DFT results

tetragonal Sc2PtIn8 (P4/mmm); r2SCAN; E_hull 17 meV/atom; cohesive energy Ec 3.43 eV per atom; electronic DOS g(EF) 0.39 per eV per atom; Sommerfeld constant without mass enhancement 10.0 mJ/(mol K²); ρ_calc 8.08 g/cm3; formation enthalpy with spin-orbit coupling -0.436 eV per atom
MgNi3Si2 (P63/mmc); r2SCAN, quasi-harmonic to first order, at constant pressure, with the electrons' part, if any; CP (r²SCAN, T = 300 K) 137.4 J/(mol K)